DFT results

[r2SCAN+rVV10] Tl3BiTe3 (R3m): conventional cell volume (hexagonal axes, Z = 3) = 745.1 Å³
[DFT-HSE06] Tl2Ca2O3 (R-3m): cell volume V (hexagonal axes) = 382.2 Å³, number of atoms in the cell = 21
[MACE-MPA-0 (machine-learned potential)] Fe4Co (I4/mmm): unit cell volume = 117.9 Å³, number of atoms in the cell = 10
[PET-OMAD-S (machine-learned potential)] InGa2N3 (Cm): volume of the conventional unit cell = 303.8 Å³, number of formula units Z = 4
[r2SCAN+rVV10] pyrite-type PtP2 (Pa-3): unit cell volume (Z = 4) = 186.4 Å³
[GFN1-xTB (tight binding)] Ir7Sn (Fm-3m): cell volume = 475.5 Å³, number of formula units Z = 4
[PET-OMat-S (machine-learned potential)] Ni4CoAl5 (P4/mmm): volume of the conventional unit cell = 119.4 Å³, number of atoms in the cell = 10
[DFT-r2SCAN] B5N2P2As (Cm): conventional cell volume = 190.8 Å³, number of atoms in the cell = 20, volume per atom = 9.541 Å³